{"formula": "aluminium", "sg": "R-3m", "xc": "DFT (r2SCAN)", "volume of the conventional unit cell (hexagonal axes, 9 atoms) [Å³]": 144.1}
{"formula": "Sr2PdIn3", "sg": "Cm", "xc": "PET-OMat-S (machine-learned potential)", "volume of the conventional unit cell (Z = 2) [Å³]": 340.6}
{"formula": "NaNiFeO4", "sg": "P2/m", "xc": "DFT (r2SCAN)", "volume of the conventional unit cell (Z = 2) [Å³]": 154.7}
{"formula": "In3AlSb2As2", "sg": "C2", "xc": "HSEsol+SOC", "volume of the conventional unit cell [Å³]": 466.8, "number of atoms in the cell": 16}
{"formula": "SrMgPdGe2", "sg": "I-4m2", "xc": "mBEEF", "volume of the conventional unit cell (10 atoms) [Å³]": 206.6, "volume per atom [Å³]": 20.66}
{"formula": "Ag3SO4F", "sg": "P-43m", "xc": "hybrid DFT (HSE06)", "volume of the conventional unit cell (9 atoms) [Å³]": 128.4}
{"formula": "CsLiZnTe2", "sg": "I-4m2", "xc": "PET-OMAD-S (machine-learned potential)", "volume of the conventional unit cell (Z = 2) [Å³]": 299.6}
{"formula": "LaMnPd", "sg": "Pnma", "xc": "DFT (PBE)", "volume of the conventional unit cell [Å³]": 268.0, "number of atoms in the cell": 12}
{"formula": "iron sesquioxide", "sg": "R-3c", "xc": "PET-OMat-S (machine-learned potential)", "volume of the conventional unit cell (hexagonal axes) [Å³]": 318.8, "number of atoms in the cell": 30, "volume per atom [Å³]": 10.63}
{"formula": "LaCuO3", "sg": "Ama2", "xc": "DFT (r2SCAN)", "volume of the conventional unit cell (20 atoms) [Å³]": 278.1}
{"formula": "CuBiOTe", "sg": "P4/nmm", "xc": "DFT (PBEsol)", "volume of the conventional unit cell (Z = 2) [Å³]": 152.3}
{"formula": "Co2NiCuAl4", "sg": "Pmm2", "xc": "SevenNet-0 (machine-learned potential)", "volume of the conventional unit cell (Z = 1) [Å³]": 97.39}